DFT results

Task: estimate the DFT-PBEsol result for TiNbC2 (P-3m1).
Answer: unit cell volume (Z = 1) 44.30 Å³ and volume per atom 11.08 Å³

Q: What does r2SCAN+rVV10 give for rock-salt SnSe (Fm-3m, no. 225)?
A: The unit cell volume is 214.4 Å³ and the number of atoms in the cell is 8.

Task: estimate the DFT-PBEsol result for rhombohedral ordered KTa0.5Nb0.5O3 (R3m, no. 160).
Answer: unit cell volume (hexagonal axes, 30 atoms) 381.9 Å³

Q: What does hybrid DFT (HSE06) give for PdPtAgGa (I4/mmm)?
A: The unit cell volume is 246.3 Å³ and the number of formula units Z is 4.